Calculated properties

| Compound | Space group | Method | Result |
|---|---|---|---|
| Hf2Se3Te3Zr | Cm | PBE+D3(BJ) | unit cell volume 479.6 Å³; number of atoms in the cell 18 |
| BeMgP4Sn2 | I-42m | PBE0 | unit cell volume (16 atoms) 352.0 Å³; volume per atom 22.00 Å³ |
| C2Lu4SbSn | P-6m2 | PBEsol | unit cell volume 157.9 Å³; number of formula units Z 1 |
| MoN2Ta3 | P3m1 | r²SCAN | unit cell volume (6 atoms) 78.54 Å³ |
| NiAs-type AlAs | P63/mmc | PBEsol | unit cell volume 72.37 Å³; number of formula units Z 2 |
| CdCu4HgS4 | C2 | r²SCAN | unit cell volume 757.2 Å³; number of atoms in the cell 40; volume per atom 18.93 Å³ |
| TiTaNb | I4mm | PET-OMat-S (machine-learned potential) | unit cell volume (6 atoms) 107.6 Å³; volume per atom 17.94 Å³ |
| CdCu4MgSe8Si2 | Pm | PET-OMat-S+D3(BJ) (machine-learned potential) | unit cell volume 349.0 Å³; number of atoms in the cell 16 |